Simulation summary

| Crystal | Symmetry | System | Functional | Remark | Result | expt. |
|---|---|---|---|---|---|---|
| CaIrO3-type alumina | Cmcm | - | AFQMC on cohesion (with the RPA's size correction) | - | cohesive energy by AFQMC 6.15 eV per atom; share of the cohesive energy that comes from correlation 32 % | Al2O3 (phase not stated): cohesive energy 3076 kJ/mol (298 K, standard enthalpy of atomisation) |
| La2Pd3ZnAl4 | P-4m2 | - | DFT-r2SCAN | - | formation energy -0.78 eV per atom | - |
| Zn₂MgS₃ | Cmc2₁ | - | evGW0 from r²SCAN | - | least direct gap by evGW0 4.60 eV | - |
| Sn₂Sr₂Li₂Te₅ | P3̄m1 | - | r²SCAN+rVV10 | - | formation energy -1.14 eV per atom | - |
| perovskite calcium zirconium sulfide | Pnma | - | DFT-r2SCAN | - | mean electron effective mass 0.59 electron masses | - |
| elpasolite K2NaScF6 | Fm-3m | holes | r²SCAN+SOC | The holes are so heavy that they may hop rather than move in bands, which the calculation assumes | highest power factor over relaxation time (300 K) 28 ×10¹⁰ W/(m K² s); highest power factor over relaxation time (600 K) 32 ×10¹⁰ W/(m K² s); highest power factor over relaxation time (900 K) 32 ×10¹⁰ W/(m K² s) | - |
| calcium copper oxychloride | I4/mmm | - | DFT-HSE06 | - | theoretical least direct gap 3.74 eV | - |
| Mg5CdO6 | C2/m | Cd vacancy | r²SCAN with HSE06 band edges | further charges may be stable | transition level above valence band (-1/-2) 1.30 eV; transition level below conduction band (-1/-2) 3.25 eV | - |
| AlBa | R3̄m | - | r²SCAN+rVV10 | - | unscreened plasma energy of free electrons 1.58 eV; least unscreened plasma energy over polarisations 1.48 eV; lowest plasmon 9.11 eV; plasmonic quality −ε1/ε2 at 633 nm 0.14; sunlight absorbed by an opaque piece 53 %; daylight through a 10 nm film 41 % | - |
| VY₂O₅ | C2/c | - | r²SCAN+U | - | magnetisation 0.10 T | - |
| skutterudite CoAs3 | Im-3 | - | r²SCAN+SOC | The undoped crystal's own electrons and holes change the coefficient by 10 μV/K or more up to 10¹⁹ per cm³ at 600 K and up to 10¹⁹ at 900 K, and the second set's often at heavier doping and lower temperature too. Those values hang on the gap, and on giving electrons and holes the same relaxation time. r2SCAN usually makes a gap too narrow. HSE06 gives these bands a gap of 0.58 eV | undoped conductivity over relaxation time (300 K) 0.087 ×10¹⁸ per Ω m s; undoped conductivity over relaxation time (600 K) 0.97 ×10¹⁸ per Ω m s; undoped conductivity over relaxation time (900 K) 2.5 ×10¹⁸ per Ω m s | - |
| Ni₁₇O₃₂As₆ | P2/m | - | r²SCAN+U | - | theoretical band gap 2.63 eV | - |
| α-Al(100) deposited on orthorhombic GaO₂H(100) | - | - | r²SCAN+rVV10 | this method failed a lab check: work of separation | work of separation 1.01 J/m² | - |
| Rb3TiF6 | P-1 | - | r²SCAN+U | - | theoretical least direct gap 2.07 eV | - |
| TaTiC₂ | R3̄m | - | DFT-r2SCAN | - | superconducting gap 0.47 meV; gap spread 39 %; London penetration depth 38 nm; coherence length 220 nm; Sommerfeld coefficient with phonon enhancement 4.1 mJ/(K² mol of formula units); states of both spins at Fermi level 0.28 per eV per atom | - |
| AuV₆ | R3̄ | - | DFT-r2SCAN | - | field gradient Vzz (V) 3.64 ×10²¹ V/m²; field gradient's asymmetry (V) 0.26; quadrupole coupling size (V) 4.58 MHz; highest NQR line (V) 0.975 MHz | - |